formula & space group & system & method & result \\
\hline
orthorhombic calcium scandium oxide & Pnma & - & HSE06 & κ$_{L}$ along the highest-κ$_{L}$ direction (BTE, HSE06, 300 K) 11.07 W/m·K \\
Ba3(BO3)As & P63/mmc & temperature: 300 & HSE06 & κ$_{L}$ along the highest-κ$_{L}$ direction (BTE, HSE06, 300 K) 1.56 W/m·K; Tr(κ$_{L}$)/3 of the isotope-pure crystal at 300 K from the phonon Boltzmann equation with HSE06 1.46 W/m·K; 4-phonon scattering normalised by total scattering for heat-transporting modes at 300 K (phonon Boltzmann equation, HSE06 hybrid DFT) 10.5 %; HSE06 BTE mean free path Λ$_{50}$ at 50% thermal conductivity accumulation at 300 K 21.9 nm; phonon thermal conductivity along a at 300 K from the BTE with HSE06 force constants 1.56 W/m·K; bb component of the lattice thermal conductivity tensor at 300 K (BTE with HSE06 force constants) 1.56 W/m·K \\
rhombohedral NbLi$_{6}$RbO$_{6}$ & R$\bar{3}$m & - & HSE06 & κ$_{L}$ along the highest-κ$_{L}$ direction (BTE, HSE06, 300 K) 6.81 W/m·K \\